Simulation summary

## CsRbSiSeS2 (space group C2/m, monoclinic)
r2SCAN+rVV10 results
absolute value of the nuclear quadrupole coupling constant of rubidium: 9.58 MHz
highest pure quadrupole resonance frequency of rubidium: 5.10 MHz
electric field gradient Vzz at Si: -3.41 ×10²¹ V/m²
EFG asymmetry parameter η at the Si site: 0.74
electric field gradient Vzz at Se: 29.4 ×10²¹ V/m²
EFG asymmetry parameter η at the Se site: 0.13